Q: What does HSE03 give for GaAl4P2Sb3 (No. 8)?
A: The mean electron effective mass is 0.34 m_e.

Q: What does LDA give for BaAlGeH (No. 156)?
A: The mean electron effective mass is 0.25 m_e.

Task: estimate the r2SCAN result for CaBiO(PO4) (No. 2).
Answer: mean electron effective mass 1.70 m_e

Task: estimate the r2SCAN+rVV10 result for RbICl6 (No. 15).
Answer: mean electron effective mass 2.10 m_e

Task: estimate the r2SCAN result for Na3ErTm2S6 (No. 12).
Answer: mean electron effective mass 0.54 m_e

Task: estimate the r2SCAN result for TiSiO4 (I-4) (remark: doubtful).
Answer: mean electron effective mass 3.88 m_e

Task: estimate the r2SCAN result for SrO2 (C2/c).
Answer: mean electron effective mass 0.98 m_e

Q: What does r2SCAN give for CaPd(PO4)2 (P-3)?
A: The mean electron effective mass is 11.00 m_e.

Q: What does r2SCAN+D3(BJ) give for PtGe3S4Se2Te2 (P1)?
A: The mean electron effective mass is 0.46 m_e.

Task: estimate the mTASK result for ICl3 (No. 2) (at 1.5 GPa) (remark: doubtful).
Answer: mean electron effective mass 0.73 m_e

Task: estimate the r2SCAN+rVV10 result for Cs4Pa3US12 (Im-3m).
Answer: mean electron effective mass 7.60 m_e

Task: estimate the r2SCAN result for AgCuNp2O8 (No. 2).
Answer: mean electron effective mass 7.10 m_e